DFT-r2SCAN run on RhBi2CaO6(010) [P21/c, monoclinic], top layer half a plane of O, then O, BiO, CaRh, BiO, O, 2 O and O finished: direction-averaged surface stress (tensile positive) = 0.7 N/m
DFT-r2SCAN run on Zr2CO [R-3m, rhombohedral] finished: elastic constant C11 = 380 GPa, elastic constant C12 = 131 GPa, elastic constant C13 = 133 GPa, elastic constant C33 = 335 GPa, elastic constant C44 = 128 GPa, elastic constant C14 = 23.0 GPa
DFT-r2SCAN run on PdLi2Na2O4 [C2/m, monoclinic] finished: hole effective mass along b = 1.5 mₑ, hole effective mass along [100] = 2.2 mₑ
r2SCAN + SOC run on LiB2N2H11 [P21/c, monoclinic], holes finished: Seebeck coefficient (1e+18 cm⁻³ doping, 600 K) = 810 μV K⁻¹, Seebeck coefficient (1e+19 cm⁻³ doping, 600 K) = 612 μV K⁻¹, Seebeck coefficient (1e+20 cm⁻³ doping, 600 K) = 414 μV K⁻¹, Seebeck coefficient (1e+21 cm⁻³ doping, 600 K) = 216 μV K⁻¹
r2SCAN+rVV10 run on Pb3Sb2Te2S4 [R-3m, rhombohedral] finished: calculated direct band gap with SOC = 0.07 eV
r2SCAN+rVV10 run on InLaBaSe4 [P21/m, monoclinic] finished: zz component of the Ba electric-field-gradient tensor in its principal axis system = -6.33 ×10²¹ V/m², quadrupole asymmetry parameter for barium = 0.15, modulus of the barium nuclear quadrupole coupling e²Qq/h = 36.1 MHz, max. NQR freq. (Ba) = 18.1 MHz, zz component of the La electric-field-gradient tensor in its principal axis system = -10.3 ×10²¹ V/m², quadrupole asymmetry parameter for lanthanum = 0.98
vdW-DF2 run on InGeSbI6 [P312, trigonal] finished: atomic volume = 45 Å^3/atom
DFT-PBEsol run on ordered Sc0.5In0.5N [Pmmm, orthorhombic] (remark: without LO-TO splitting) finished: highest phonon wavenumber at q = 0 (without LO–TO splitting) = 604 cm^-1
DFT-r2SCAN run on Al2Cu4ZrSc [P4/mmm, tetragonal] finished: imaginary dielectric function ε2 (interband only) at 0.5 eV = 25, imaginary dielectric function ε2 (interband only) at 0.75 eV = 19, imaginary dielectric function ε2 (interband only) at 1 eV = 19, imaginary dielectric function ε2 (interband only) at 1.25 eV = 23, imaginary dielectric function ε2 (interband only) at 1.5 eV = 20, imaginary dielectric function ε2 (interband only) at 2 eV = 14
DFT-r2SCAN run on Cu4MgAs2 [P42/mnm, tetragonal] finished: average Mg Bader charge = 1.66 e, average Cu Bader charge = 0.12 e, average As Bader charge = -1.07 e
WC run on ScCu4In [F-43m] finished: atomic volume = 14 Å^3/atom
DFT-r2SCAN run on Mo2CaO7(100) [P21, monoclinic] finished: γ_surf = 0.1 J m⁻²
r2SCAN+U run on SnMnTeO6 [P321, trigonal] finished: m* of holes parallel to the (001) plane = 5.0 mₑ, mh* along c = 23 mₑ
r2SCAN+rVV10 run on HgC4N2H4Cl2 [C2/m, monoclinic] finished: quadrupole asymmetry parameter for carbon = 0.66, zz component of the N electric-field-gradient tensor in its principal axis system = -7.61 ×10²¹ V/m², quadrupole asymmetry parameter for nitrogen = 0.51, modulus of the nitrogen nuclear quadrupole coupling e²Qq/h = 3.76 MHz, max. NQR freq. (N) = 3.30 MHz
DFT-r2SCAN run on Pd6Na2P [Fm-3m, cubic] finished: Pd 4d PDOS per atom integrated over occupied states = 9.3, occupied Pd 4d band centre relative to EF = -2.55 eV, P 3p PDOS per atom integrated over occupied states = 3.3, occupied P 3p band centre relative to EF = -5.36 eV
DFT-HSE06 run on MoTlCs2Br6 [Fm-3m, cubic] finished: magnitude of the largest Mo magnetic moment within atomic spheres = 2.25 μ_B